Computed values

* PtSe2TeY4 (space group P2/m, No. 10): r²SCAN+rVV10 stiffness matrix element C44 51.2 GPa, stiffness matrix element C55 44.8 GPa, stiffness matrix element C66 39.8 GPa, stiffness matrix element C15 -17.1 GPa, stiffness matrix element C25 21.4 GPa, stiffness matrix element C35 0.2 GPa
* BaO4 (space group P21/c, No. 14): r²SCAN stiffness matrix element C11 71.1 GPa, stiffness matrix element C12 23.2 GPa, stiffness matrix element C13 17.1 GPa, stiffness matrix element C22 63.0 GPa, stiffness matrix element C23 23.6 GPa, stiffness matrix element C33 31.4 GPa
* NiV(BO3)2 (space group P-1): r²SCAN+U stiffness matrix element C24 30.5 GPa, stiffness matrix element C25 2.3 GPa, stiffness matrix element C26 20.3 GPa, stiffness matrix element C34 -1.5 GPa, stiffness matrix element C35 1.2 GPa, stiffness matrix element C36 1.8 GPa
* La2O6PtZn (space group R-3, No. 148): r²SCAN stiffness matrix element C11 264 GPa, stiffness matrix element C12 151 GPa, stiffness matrix element C13 124 GPa, stiffness matrix element C33 218 GPa, stiffness matrix element C44 61.7 GPa, stiffness matrix element C14 -6.1 GPa
* AgCu2F8 (space group P21/c, No. 14): r²SCAN stiffness matrix element C46 -2.6 GPa
* CsLi(NH2)2 (space group P6222): r²SCAN stiffness matrix element C11 29.3 GPa, stiffness matrix element C12 13.6 GPa, stiffness matrix element C13 13.0 GPa, stiffness matrix element C33 53.0 GPa, stiffness matrix element C44 8.6 GPa
* BiRhF6 (space group R-3): r²SCAN stiffness matrix element C15 -8.3 GPa
* Se3Ta2 (space group P21/m, No. 11): r²SCAN stiffness matrix element C11 103 GPa, stiffness matrix element C12 39.2 GPa, stiffness matrix element C13 46.1 GPa, stiffness matrix element C22 154 GPa, stiffness matrix element C23 59.3 GPa, stiffness matrix element C33 151 GPa
* V2Ga2Al7 (space group C2/m): r²SCAN stiffness matrix element C44 67.9 GPa, stiffness matrix element C55 48.4 GPa, stiffness matrix element C66 67.8 GPa, stiffness matrix element C15 -13.7 GPa, stiffness matrix element C25 -3.7 GPa
* Al2CoNb (space group P4/mmm, No. 123): r²SCAN stiffness matrix element C11 296 GPa, stiffness matrix element C12 91.7 GPa, stiffness matrix element C13 106 GPa, stiffness matrix element C33 257 GPa, stiffness matrix element C44 133 GPa, stiffness matrix element C66 82.6 GPa
* Mo2O7Zn (space group P21, No. 4): r²SCAN stiffness matrix element C46 -0.8 GPa
* C7H14NNaO9P2 (space group P-1, No. 2): r²SCAN+rVV10 stiffness matrix element C44 11.3 GPa, stiffness matrix element C55 9.8 GPa, stiffness matrix element C66 15.4 GPa, stiffness matrix element C14 3.4 GPa, stiffness matrix element C15 0.9 GPa, stiffness matrix element C16 0.0 GPa
* CaFe2LaO6 (space group Pmn21, No. 31): r²SCAN+U stiffness matrix element C11 275 GPa, stiffness matrix element C12 120 GPa, stiffness matrix element C13 136 GPa, stiffness matrix element C22 259 GPa, stiffness matrix element C23 124 GPa, stiffness matrix element C33 293 GPa
* B2F3Gd3O6 (space group C2/c, No. 15): r²SCAN stiffness matrix element C11 176 GPa, stiffness matrix element C12 91.3 GPa, stiffness matrix element C13 96.4 GPa, stiffness matrix element C22 208 GPa, stiffness matrix element C23 120 GPa, stiffness matrix element C33 262 GPa
* C2HAgN4O2 (space group P21/c, No. 14): r²SCAN+rVV10 stiffness matrix element C44 13.3 GPa, stiffness matrix element C55 6.4 GPa, stiffness matrix element C66 5.4 GPa, stiffness matrix element C15 -0.4 GPa, stiffness matrix element C25 -2.7 GPa, stiffness matrix element C35 8.6 GPa
* Cu2NiZr3 (space group Cmmm, No. 65): r²SCAN stiffness matrix element C44 38.1 GPa, stiffness matrix element C55 43.7 GPa
* Ca8AgSn2 (space group C2/m): r²SCAN stiffness matrix element C46 0.8 GPa
* AuNV3 (space group Pm-3m, No. 221): r²SCAN stiffness matrix element C11 361 GPa, stiffness matrix element C12 106 GPa, stiffness matrix element C44 115 GPa
* IrTe2 (space group C2/m, No. 12): r²SCAN stiffness matrix element C44 47.6 GPa, stiffness matrix element C55 71.6 GPa, stiffness matrix element C66 49.8 GPa, stiffness matrix element C15 -19.1 GPa, stiffness matrix element C25 4.2 GPa, stiffness matrix element C35 -16.4 GPa
* FeN6Ti5 (space group C2/m, No. 12): r²SCAN stiffness matrix element C11 525 GPa, stiffness matrix element C12 157 GPa, stiffness matrix element C13 170 GPa, stiffness matrix element C22 533 GPa, stiffness matrix element C23 168 GPa, stiffness matrix element C33 513 GPa
* OZr2 (space group P312, No. 149): r²SCAN stiffness matrix element C11 258 GPa, stiffness matrix element C12 121 GPa, stiffness matrix element C13 107 GPa, stiffness matrix element C33 288 GPa, stiffness matrix element C44 103 GPa, stiffness matrix element C15 -15.2 GPa
* C8H16N6S2 (space group C2/c, No. 15): r²SCAN+rVV10 stiffness matrix element C11 22.9 GPa, stiffness matrix element C12 8.6 GPa, stiffness matrix element C13 5.3 GPa, stiffness matrix element C22 18.3 GPa, stiffness matrix element C23 5.7 GPa, stiffness matrix element C33 16.7 GPa
* Ga4GeS7 (space group Pc, No. 7): r²SCAN stiffness matrix element C46 -0.5 GPa
* Au2O2(SO4) (space group Pc): r²SCAN stiffness matrix element C11 116 GPa, stiffness matrix element C12 45.9 GPa, stiffness matrix element C13 38.8 GPa, stiffness matrix element C22 105 GPa, stiffness matrix element C23 31.6 GPa, stiffness matrix element C33 42.3 GPa